Computed values

formula, space group, method, result
O3-sodium nickelate, R-3m, PBEsol, "unit-cell volume (hexagonal axes, 12 atoms) 116.8 Å³"
MoTa4NbC6, P3m1, optB86b-vdW, volume of the unit cell 132.1 Å³; number of formula units Z 1